First-principles data

Calculations on ordered HfS1.5Se0.5 (P-3m1) with PET-OMat-S+D3(BJ) (machine-learned potential) yield a unit-cell volume (12 atoms) of 268.2 Å³.
Calculations on marcasite FeTe2 (Pnnm) with r2SCAN yield a unit-cell volume (6 atoms) of 127.1 Å³.
With optB88-vdW, we obtain for NiSn (P6_3/mmc) a unit-cell volume (Z = 2) of 70.10 Å³.
Calculations on LaLuCu2O4 (P-3m1) with HSE06 yield a unit-cell volume (8 atoms) of 131.8 Å³.
With PBE, we obtain for α-quartz SiO2 (P3_121) a unit-cell volume of 120.9 Å³, a number of formula units Z of 3 and a volume per atom of 13.43 Å³.
With r2SCAN+rVV10, we obtain for C14H14BrNO4 (P21) a unit-cell volume of 674.6 Å³ and a number of atoms in the cell of 68.
Calculations on CaCuMn2Tc4O12 (Immm) with r2SCAN+U yield a unit-cell volume (Z = 2) of 436.4 Å³ and a volume per atom of 10.91 Å³.
Calculations on HoFeGa3 (P4/mmm) with PBE yield a unit-cell volume of 254.5 Å³ and a number of atoms in the cell of 15.